First-principles data

HSE run on orthorhombic SbAsTe3 (space group Pnma, #62) finished: calculated minimum vertical gap between the valence and conduction bands = 0.91 eV, calculated fundamental gap including spin–orbit effects = 0.67 eV, calculated E_g^dir (with SOC) = 0.72 eV
HSE run on ZnGaAlS4 (space group I-4) finished: calculated minimum vertical gap between the valence and conduction bands = 4.08 eV
r²SCAN run on monoclinic PmO(OH) (space group P21/m, #11) (remark: 4f levels left out) finished: calculated minimum vertical gap between the valence and conduction bands = 4.56 eV
GW (G0W0 from r2SCAN) run on monoclinic Sn2OF5 (space group C2/m, #12) finished: calculated minimum vertical gap between the valence and conduction bands = 5.42 eV, quasiparticle weight at the valence band maximum = 0.80, spectral weight of the quasiparticle peak at the CBM = 0.84, calculated fundamental gap including spin–orbit effects = 4.84 eV, calculated E_g^dir (with SOC) = 5.42 eV
r²SCAN run on tetragonal Ga4GeSb2Te (space group I-42m, #121) finished: calculated minimum vertical gap between the valence and conduction bands = 0.49 eV
HSE run on tetragonal BaSr2In2O6 (space group I4mm, #107) finished: calculated minimum vertical gap between the valence and conduction bands = 3.06 eV, calculated fundamental gap including spin–orbit effects = 2.18 eV
HSE run on monoclinic LiLaSiO4 (space group P21/c, #14) finished: calculated minimum vertical gap between the valence and conduction bands = 6.37 eV, calculated fundamental gap including spin–orbit effects = 6.37 eV
HSE run on GeSi7 (space group P-43m) finished: calculated minimum vertical gap between the valence and conduction bands = 0.95 eV, calculated fundamental gap including spin–orbit effects = 0.92 eV